[Boltzmann equation in PET-MAD, on a structure that the potential relaxed and DFT didn't] BiGeAsO6 (space group P312), temperature: 300: wave-like tunneling fraction of κL at 300 K from the Boltzmann transport equation with a machine learning potential = 5.17 %, 4-phonon scattering normalised by total scattering for heat-transporting modes at 300 K (phonon Boltzmann equation, MLFF) = 7.8 %, mean free path above which phonons carry half of the heat at 300 K (Boltzmann transport, machine-learned potential) = 10.6 nm, phonon thermal conductivity along a at 300 K from the BTE with MLIP force constants = 7.67 W/m·K, b-axis lattice thermal conductivity at 300 K (machine-learned interatomic potential, phonon BTE) = 7.67 W/m·K, c-axis lattice thermal conductivity at 300 K from the Boltzmann transport equation with a machine-learned potential = 5.40 W/m·K